crystal & symmetry & method & reflectance at a wavelength of 450 nm [%] & reflectance at a wavelength of 550 nm [%] & reflectance at a wavelength of 633 nm [%] & reflectance at a wavelength of 650 nm [%] \\
\hline
hexagonal CuBaSb & No. 187 & r2SCAN+rVV10 & 34 & 43 & 55 & 55 \\
Ni3Bi2 & Ibam & r²SCAN & 44 & 47 & 52 & 52 \\
Nb2WMo2 & Cmcm & r²SCAN & 58 & 57 & 61 & 62 \\
ScPtAg & Cmcm & r²SCAN & 41 & 50 & 53 & 54 \\
tetragonal Sn₃GaPd₄La₂ & No. 115 & r²SCAN & 35 & 52 & 57 & 58 \\
tetragonal AuIr₂Mg₂Sc₅ & No. 127 & r²SCAN & 46 & 53 & 57 & 58 \\
Mg6InGa6 & Immm & r²SCAN & 81 & 83 & 86 & 87 \\
tetragonal Ga₅Zn₈Ag & No. 82 & r²SCAN & 78 & 78 & 78 & 78 \\
orthorhombic InCu₃S₄ & No. 31 & r²SCAN & 15 & 10 & 4 & 4 \\
La3Mo2N6 & I4/mmm & r²SCAN & 36 & 23 & 18 & 18 \\
tetragonal Zn₄Au₃CuSr₂ & No. 115 & r²SCAN & 71 & 71 & 72 & 73 \\
tetragonal Ga₂Rh₄CoMn & No. 123 & r²SCAN & 53 & 54 & 55 & 55 \\